Simulation summary

With DFT-PBEsol, we obtain for tetragonal SnPt₂AgSr in I-4m2 a density of states within about 0.2 eV of the Fermi energy of 0.448 states/eV per atom, a Voigt–Reuss–Hill shear modulus of 22.30 GPa, a Young's modulus E in the Hill approximation of 62.25 GPa, a C11 of 113.9 GPa, a C12 of 76.64 GPa and a C13 of 98.73 GPa. With r2SCANh, we obtain for tetragonal AgNdTe₂ in P-42₁m (remark: 4f levels left out) a calculated E_g (direct) of 1.65 eV and a calculated electronic band gap E_g with SOC included of 1.54 eV. With DFT-r2SCAN, we obtain for hexagonal SnIrSc in P6₃/mmc a DOS(E_F) of 0.40 per eV per atom. Calculations on trigonal Au₆Ba₂Ge in P-3m1 with DFT-r2SCAN yield an interband part of Im ε(ω) at a photon energy of 0.5 eV of 63, an interband part of Im ε(ω) at a photon energy of 0.75 eV of 38, an interband part of Im ε(ω) at a photon energy of 1 eV of 31, an interband part of Im ε(ω) at a photon energy of 1.25 eV of 26, an interband part of Im ε(ω) at a photon energy of 1.5 eV of 21 and an interband part of Im ε(ω) at a photon energy of 2 eV of 17. With PET-MAD-S 1.6 (machine-learned potential), we obtain for CaMo2O5 in P21/m a lowest zone-center optical phonon frequency (negative if imaginary) of 92.51 cm-1. With r2SCAN+rVV10, we obtain for amorphous Sn₁₈.₇Si₉.₄Zn₇.₉O₆₄ (remark: a learned potential made the glass) a glass-limit thermal conductivity at 300 K from Cahill's formula of 0.95 W/m·K, a high-temperature limit of the Cahill-Pohl minimum thermal conductivity of 1.1 W/m·K, a longitudinal wave velocity of 5.09 km s⁻¹ and a S-wave velocity of 2.67 km s⁻¹. With DFT-r2SCAN, we obtain for Ga substituting for Ge (site 2 of 2) in SrGe3 in I4/mmm (1 in 24) (remark: doubtful: the k-mesh, or the interpolation on it, may be too coarse) an average distance from the impurity site to the 5 nearest atoms of 2.725 Å. Calculations on the Li_{Cd} defect in monoclinic CdMg₅S₆ in C2/m (in the growth limit that most favours this defect) with r2SCAN with HSE06 band edges yield a formation energy with the Fermi level at midgap of -0.59 eV. Calculations on monoclinic SnHfO₄ in C2/m with DFT-r2SCAN (remark: doubtful: it includes the strain energy of another functional's geometry) yield a heat of formation of -2.52 eV atom⁻¹. Calculations on tetragonal AlMoV₂ in P4/mmm with DFT-r2SCAN yield a magnitude of C_Q(Mo) of 3.36 MHz, a highest NQR transition frequency for Mo of 1.01 MHz, an electric field gradient (EFG) V_zz at aluminum nuclei of -1.48 ×10²¹ V/m², an EFG asymmetry parameter η at the Al site of 0.00, a magnitude of C_Q(Al) of 5.26 MHz and a highest NQR transition frequency for Al of 1.58 MHz. Calculations on Y3AgAl3Sn2 in P-62m with DFT-r2SCAN yield a wavelength of the dip in R(λ) of 580 nm and a minimum reflectance of the dip of 52 %. With DFT-HSE06, we obtain for an orthorhombic AlRu₂Ce₂(010) slab in Cmce (9.9 Å thick layer) a calculated E_g of 0.00 eV. With DFT-r2SCAN, we obtain for FrRu(SO4)2 in C2/m an absolute value of the spin moment μ_S at the Ru site (SOC included) of 0.61 μB. With DFT-r2SCAN, we obtain for monoclinic PtMgBi₂O₆ in P2₁/c a Bi 6s PDOS per atom integrated over occupied states of 1.8, a VBM-referenced center of mass of the occupied Bi 6s partial DOS of -8.95 eV, a Bi 6p PDOS per atom integrated over occupied states of 1.3, a VBM-referenced center of mass of the occupied Bi 6p partial DOS of -4.21 eV, a Pt 5d PDOS per atom integrated over occupied states of 7.6 and a VBM-referenced center of mass of the occupied Pt 5d partial DOS of -3.97 eV. With r2SCAN+rVV10, we obtain for CaO(100) (Fm-3m)/MgMoO₄(110) (C2/m) a work of interfacial separation of 0.767 J m⁻², a shortest interatomic distance across the interface of 2.16 Å and an interface dipole of -1.14 eV. Calculations on orthorhombic AlCu₄Si in Cmcm with DFT-r2SCAN yield a heat of formation of -0.07 eV atom⁻¹. Calculations on monoclinic Nb₃Cs₂O₅Cl₇ in C2/c with DFT-r2SCAN yield a non-SOC r2SCAN band gap of 2.86 eV. With r2SCAN+U, we obtain for cubic TaURb₂O₆ in Fm-3m a heat of formation of -3.04 eV atom⁻¹. With DFT-r2SCAN, we obtain for a rhombohedral Zn₁₇La₂(01-12) slab in R-3m (terminated by a half layer of Zn over La) a surface energy γ of 1.29 J m⁻². Calculations on MgRu6As4 in P-6m2 with DFT-r2SCAN yield a real permittivity ε′ at 633 nm of 0.44 and an ε″(633 nm) of 22. With DFT-r2SCAN, we obtain for orthorhombic Pd₂BaGe in Pmmn a 44 component of the elastic stiffness tensor in Voigt notation of 10.5 GPa, a 55 component of the elastic stiffness tensor in Voigt notation of 6.4 GPa and a 66 component of the elastic stiffness tensor in Voigt notation of 31.5 GPa. With DFT-HSE06, we obtain for hexagonal GaInO₃ in P6₁ a calculated E_g of 3.60 eV. Experimentally, GaInO3 (β-Ga2O3 type, C2/m) has a band gap of 3.3 eV (approximate). Calculations on monoclinic PaLaBa₂O₆ in P2₁/c with DFT-HSE06 yield a calculated E_g of 5.30 eV. Calculations on monoclinic ZnBe₂PbSe₄ in Pm with PET-MAD-S 1.6 (machine-learned potential) yield a heat of formation of -0.67 eV atom⁻¹.